r2SCAN gives Ce3 N4 Y1 [Cmmm] a zz component of the Y electric-field-gradient tensor in its principal axis system of 0.49 ×10²¹ V/m² and a ηQ(Y) of 0.98. r²SCAN+rVV10 shifted to the HSE06 gap gives C11H10N2O5 [P-1] an index of refraction at 589 nm along a principal axis tilted 28° from b of 1.58, a refractive index at 589 nm nearly parallel to a* of 1.88 and a refractive index at 589 nm at 25° to the c axis of 1.91.